Calculated properties

Calculations on Li$_{16}$Ta$_2$ON$_8$ (R$\bar{3}$) (T = 600 K) with r²SCAN yield a lattice thermal conductivity κ$_L$ of 2.8 W/m·K, a k$_L$ (no isotope scattering) of 2.8 W/m·K, a κ$_{lat}$ (grain size 100 nm) of 2.5 W/m·K, a lattice thermal diffusivity α$_L$ of 0.70 mm²/s, an isochoric volumetric heat capacity of 3.94 MJ/(m³ K) and a heat-capacity-weighted phonon–phonon linewidth in per cent of frequency of 7.7.
Calculations on BaPdPtIn$_5$ (Imm2) with r²SCAN yield a Ba 5d PDOS at E$_F$ (states/eV/Ba atom) of 0.27, a Pd 4d PDOS at E$_F$ (states/eV/Pd atom) of 0.14, a Pt 5d PDOS at E$_F$ (states/eV/Pt atom) of 0.18, an In 5s PDOS at E$_F$ (states/eV/In atom) of 0.043 and an In 5p PDOS at E$_F$ (states/eV/In atom) of 0.25.